1. Zn3Ni4Ti [Pmma, orthorhombic]: r²SCAN unscreened free-carrier plasma energy ħω_p 3.51 eV, minimum principal-axis bare plasma energy ħω_p,min 2.45 eV, lowest-energy plasmon 13.96 eV, absorptance averaged over the solar spectrum in the opaque limit 40 %, luminous transmittance T_lum for a 10 nm thin film 18 %, energy width ΔE of the hyperbolic window 0.00 eV
2. SrLiAs [Pnma, orthorhombic], holes: r²SCAN + SOC (S²σ/τ)_max at T = 300 K 4.4 ×10¹⁰ W/(m K² s), (S²σ/τ)_max at T = 600 K 15 ×10¹⁰ W/(m K² s), (S²σ/τ)_max at T = 900 K 28 ×10¹⁰ W/(m K² s)
3. Sc2O2S(0001) [P63/mmc] on a FeAs2(001) [Pnnm] substrate: r²SCAN+rVV10 interface separation energy 0.765 J/m2, minimum atom–atom distance between film and substrate 2.05 Å, dipole-induced potential shift at the interface -0.631 eV
4. FeSi-type AlPt, -0.8% uniaxial strain along [001]: PET-MAD-S 1.6 (machine-learned potential) cell volume per atom 14.5 Å3/atom
5. ZnCr(BO3)2 [R-3]: r²SCAN+U ΔE_hull 71 meV atom⁻¹, ρ_calc 4.43 g cm⁻³
6. Sr3CaCu4O8 [Pmmm], (111) surface, ending in half a plane of SrO over CuO, SrO, CuO and CaO: r²SCAN O surface-atom displacement along the outward normal, referenced to the slab center 0.05 Å, Sr surface-atom displacement along the outward normal, referenced to the slab center 0.01 Å
7. IrPt2O6 [C2/m, monoclinic]: r²SCAN+rVV10 hydrostatic pressure coefficient of the energy gap -4.8 meV/GPa, calculated band gap volume deformation potential 0.26 eV, calculated derivative of the smallest direct gap with respect to ln V 0.08 eV, d ln μ/d ln V of the magnetic moment μ -0.12, bulk modulus B 54.7 GPa
8. Pt2ScSi [Cmcm, orthorhombic], (112) surface: r²SCAN E_surf 1.66 J/m2
9. K2SnCl4·H2O [Pnma, orthorhombic]: r²SCAN bulk modulus 14 GPa
10. ZnAgAsO4 [I-4, tetragonal], +1.5% biaxial strain in the (001) plane, other dimensions held: GGA-PBEsol low-frequency dielectric constant 8.9
11. PuLiCsCl4 [P21/m, monoclinic]: r²SCAN+rVV10 net spin moment 0.86 μB per atom
12. Ga4AgSr2Ge3 [P-4m2, tetragonal]: r²SCAN ħω_p 4.27 eV, root mean square (RMS) electron velocity on the Fermi surface 7.03 ×10⁵ m/s, λ × ρ0 21.6 ×10⁻¹⁶ Ω m², lowest free-carrier plasma energy 1.40 eV, max. plasma freq. 5.14 eV, ρ0λ along the best axis 15.4 ×10⁻¹⁶ Ω m²
13. Ta2O5 [Pbam, orthorhombic]: r²SCAN electronic dielectric constant 3.65, ε_ion 9.01, refractive index 1.91, optical birefringence 0.205, below-gap reflectance 0.098, optical polarizability 13.5 Å³ per formula unit [observed: Ta2O5 (phase not stated): electronic permittivity = 4.84 (refractive index squared), refractive index = 2.28 (at 400 nm)]
14. AlRuFeV [F-43m, cubic]: r²SCAN interband transition threshold 0.67 eV, absorptance averaged over the solar spectrum in the opaque limit 38 %, luminous transmittance T_lum for a 10 nm thin film 5 %, mean imaginary dielectric constant ε₂ due to interband transitions at wavelengths of 800 to 2500 nm 9.1
15. CuAu3ZnGa [P21/m]: r²SCAN DOS at EF 0.24 per eV per atom
16. Pd2ScSb [Pmmn, orthorhombic]: HSE calculated SOC-corrected band gap 0.00 eV
17. WTiMgBa3O9 [P63mc, hexagonal]: r²SCAN bulk modulus divided by modulus of rigidity 1.85, longitudinal speed of sound 5.62 km s⁻¹, transverse wave speed cT 3.15 km s⁻¹, average sound speed v_avg 3.50 km s⁻¹, θD 435 K, minimum lattice thermal conductivity 1.2 W m⁻¹ K⁻¹
18. WSrON2 [Pca21, orthorhombic], at 600 K: r²SCAN κL 3.3 W m⁻¹ K⁻¹, isotope-pure lattice thermal conductivity (LTC) 3.3 W m⁻¹ K⁻¹, lattice thermal conductivity κL for 100 nm grains 2.9 W m⁻¹ K⁻¹, thermal diffusivity due to phonons 1.1 mm²/s, volumetric specific heat at constant volume 2.93 MJ/(m³ K), anharmonic phonon linewidth as a percentage of phonon frequency (weighted by heat capacity) 3.6
19. Pd3Ag2 [P4/mmm], +2% biaxial strain in the (001) plane: HSEsol cell volume per atom 15.5 Å3/atom
20. SrI2 [P-3m1, trigonal]: r²SCAN+rVV10 net spin moment 0.00 μB per atom
21. YPtAl [Pnma]: r²SCAN CIE L* 76, CIELAB a* 3, b* 1, CIELAB chroma C* 3
22. Sr3GeP4 [Pnma]: r²SCAN+rVV10 EFG Vzz (Ge) -7.26 ×10²¹ V/m², quadrupole asymmetry parameter for germanium 0.88, Ge NQCC (absolute value) 34.4 MHz, highest zero-field quadrupole resonance frequency of the Ge nuclei 5.36 MHz
23. MgFeTiP3O12 [R3c, rhombohedral]: r²SCAN+U elastic constant C11 252 GPa, elastic constant C12 115 GPa, elastic constant C13 81.1 GPa, elastic constant C33 198 GPa, elastic constant C44 57.4 GPa, elastic constant C14 -0.9 GPa
24. AuGeTe4 [C2/m, monoclinic]: r²SCAN+rVV10 ε2^inter(3 eV) 7.7, ε2^inter(5 eV) 3.5